Computed values

At the PBEsol level, Ga$_2$InPSb$_2$ (space group P3m1, no. 156) shows a unit-cell volume of 165.3 Å³, a number of formula units Z of 1 and a volume per atom of 27.54 Å³.

At the PET-OMAD-S (machine-learned potential) level, Ag$_5$Zn (space group P4/mmm, no. 123) shows a unit cell volume of 96.68 Å³ and a number of formula units Z of 1.

At the r²SCAN level, TiNi6Ge (space group P4/mmm) shows a cell volume V (Z = 1) of 89.60 Å³.

According to r²SCAN, CoOsTaO6 (space group P42nm) has a volume of the unit cell of 198.0 Å³ and a number of formula units Z of 2.

At the SevenNet-l3i5 (machine-learned potential) level, AuHg4 (space group I4/m) shows a cell volume (10 atoms) of 269.8 Å³ and a volume per atom of 26.98 Å³.

At the r2SCAN+rVV10 level, CdI$_6$Sr$_2$ (space group C2/m, no. 12) shows a cell volume (18 atoms) of 762.8 Å³ and a volume per atom of 42.38 Å³.

According to r²SCAN, LiCaP (space group P4/nmm) has a unit cell volume of 114.9 Å³ and a number of atoms in the cell of 6.

At the PBEsol level, TiW4 (space group C2/m) shows a cell volume of 156.1 Å³ and a number of formula units Z of 2.

According to PBE, rock-salt LaP (space group Fm$\bar{3}$m, no. 225) has a volume of the unit cell (Z = 4) of 221.4 Å³.

According to CHGNet 0.3.0 (machine-learned potential), Cd$_3$Pd (space group I4/mmm, no. 139) has a unit cell volume of 154.6 Å³ and a number of atoms in the cell of 8.

According to MACE-MPA-0 (machine-learned potential), BeGe$_2$MgP$_4$ (space group I$\bar{4}$, no. 82) has a unit cell volume of 319.7 Å³ and a number of atoms in the cell of 16.

At the r²SCAN level, Au$_2$O$_5$PtZr (space group Pmn2$_1$, no. 31) shows a unit cell volume (Z = 8) of 1007 Å³.

At the r²SCAN level, Ba$_3$NSn (space group Imma, no. 74) shows a unit cell volume (Z = 4) of 689.8 Å³.

According to LDA, AuCuZr (space group P$\bar{6}$m2, no. 187) has a unit-cell volume of 47.71 Å³ and a number of atoms in the cell of 3.

At the PBE level, IrSbSi (space group P2$_1$3, no. 198) shows a unit cell volume of 242.3 Å³ and a number of atoms in the cell of 12.

According to r2SCAN+rVV10, CoCu5 (space group P2/m) has a cell volume (6 atoms) of 68.15 Å³.

According to LAK, Ca$_2$CdI$_2$O$_2$ (space group C2/m, no. 12) has a cell volume V (14 atoms) of 352.0 Å³.

According to r²SCAN, Cl$_2$La$_2$OPb$_2$S$_3$ (space group Pm, no. 6) has a unit cell volume of 305.9 Å³ and a number of formula units Z of 1.

At the SOGGA level, Ba$_2$HN (space group R3m, no. 160) shows a cell volume (hexagonal axes, Z = 3) of 266.6 Å³.

At the PBEsol level, CdPb$_4$S$_2$SeTe$_2$ (space group C2/m, no. 12) shows a volume of the unit cell of 1112 Å³ and a number of formula units Z of 4.

According to r²SCAN, O$_3$PbPt (space group Cmcm, no. 63) has a cell volume (Z = 4) of 262.6 Å³.

According to r²SCAN, AlGa$_3$O$_{10}$Zn$_4$ (space group Fmm2, no. 42) has a unit cell volume of 755.9 Å³, a number of formula units Z of 4 and a volume per atom of 10.50 Å³.

At the r²SCAN level, Hf3Ge3N8 (space group C2) shows a cell volume (28 atoms) of 347.8 Å³.

According to r2SCAN+rVV10, cesium tetrachloroaluminate (space group #62) has a volume of the conventional unit cell of 745.0 Å³, a number of formula units Z of 4 and a volume per atom of 31.04 Å³.

At the r²SCAN level, YFe3CoB4 (space group P21/m) shows a unit-cell volume (18 atoms) of 177.8 Å³ and a volume per atom of 9.880 Å³.

According to PET-MAD-S 1.6 (machine-learned potential), As$_3$Ga$_4$Sb (space group P3m1, no. 156) has a cell volume of 194.6 Å³ and a number of formula units Z of 1.

According to r2SCAN+rVV10, AsIMgSr (space group R$\bar{3}$m, no. 166) has a unit cell volume (hexagonal axes, Z = 6) of 761.3 Å³.

According to MACE-MPA-0 (machine-learned potential), Li4OCl2 (space group I4/mmm) has a cell volume V of 193.7 Å³ and a number of atoms in the cell of 14.

According to rVV10, AlGaIr$_4$Mn$_2$ (space group P4/mmm, no. 123) has a volume of the conventional unit cell of 113.9 Å³ and a number of atoms in the cell of 8.

At the PBEsol level, MoRu$_{12}$V$_3$ (space group Imm2, no. 44) shows a volume of the conventional unit cell of 428.6 Å³ and a number of formula units Z of 2.

According to SevenNet-0 (machine-learned potential), HfRhPdSn (space group F-43m) has a conventional cell volume (Z = 4) of 281.9 Å³.

According to r²SCAN, C$_2$GaSc$_2$Ta (space group P6$_3$/mmc, no. 194) has a unit cell volume (Z = 2) of 175.2 Å³.